When MgVC₂O₆ (R3̄) is calculated with r²SCAN+U and HSE06, the static dielectric constant is 5.9.
We ran HSE06+BSE on anticotunnite lithium oxide and found that its binding energy of the lowest direct exciton is 0.950 eV, its energy of the lowest bright exciton is 6.572 eV and its refractive index at 589 nm with excitons is 1.808. Experiment gives Li2O (antifluorite (C1), Fm-3m) a refractive index of 1.644 (at 589 nm).
We ran r²SCAN+rVV10 on melt-quenched amorphous Zr₀.₆₄Ta₀.₃₆O₂.₁₈ (remark: a learned potential made the glass) and found that its mean Born charge (O) is -2.56 e, its mean Born charge (Ta) is 6.01 e and its mean Born charge (Zr) is 5.30 e.
When SrLa2Se4 (Pnma) is calculated with r²SCAN+rVV10, the nearest neighbours (La–Se) is 2.90 Å and the nearest neighbours (Sr–Se) is 3.18 Å.
We ran r²SCAN+U on PuCe₃O₈ (Cmmm) and found that its electrons per atom (filled shells, Pu 5f) is 4.7, its band centre from the valence band top (filled shells, Pu 5f) is -1.32 eV, its electrons per atom (filled shells, O 2p) is 4.7 and its band centre from the valence band top (filled shells, O 2p) is -2.45 eV.
We ran DFT-r2SCAN on AlNi₂Sr (P6₃/mmc) and found that its interband ε2 (3 eV) is 8.3 and its interband ε2 (5 eV) is 3.0.
We ran r²SCAN+rVV10 with HSE06 band edges on cubic Ag(110) on rhombohedral BaB₂O₄(112̄0) (remark: this method failed a lab check: a barrier's change between two metals on one substrate) and found that its electron barrier is 2.72 eV and its hole barrier is 4.01 eV.
We ran r²SCAN+rVV10 on Na3TbBi2Se6 (C2/m) and found that its distance to the next valence band is 0.38 eV.
When SnIn₂Pd₃La₃ (Amm2) is calculated with DFT-r2SCAN, the electrons per atom (filled shells, La 5d) is 2.1, the band centre from the Fermi level (filled shells, La 5d) is -2.16 eV, the electrons per atom (filled shells, La 4f) is 0.2, the band centre from the Fermi level (filled shells, La 4f) is -1.67 eV, the electrons per atom (filled shells, Pd 4d) is 9.2 and the band centre from the Fermi level (filled shells, Pd 4d) is -3.23 eV.
We ran DFT-HSE06 on the (001) surface of KTlBr4 (Pnna) (ending in 2 Br over TlBr2, from the bulk band edges) and found that its surface electron affinity is 5.00 eV.
When Rh₃NdSi₂ (Imma) is calculated with DFT-r2SCAN, the interband ε2 (3 eV) is 11 and the interband ε2 (5 eV) is 8.6.
When Sr6Ga2O (Fm-3m) is calculated with MACE-MPA-0 (machine-learned potential), the volume is 31.9 Å³ per atom.